Calculated properties

Crystal & Symmetry & Theory & Result \\
\hline
ZnVO₃F & P2₁/m, #11 & DFT (r2SCAN) & hole mass (at 4° from [10−1]) 2.1 m_e; hole mass (along b) 3.4 m_e; hole mass (along [101]) 9.5 m_e \\
IrV₂O₇ & I4/mcm, #140 & r2SCAN+rVV10 & volume 11.9 Å³ per atom \\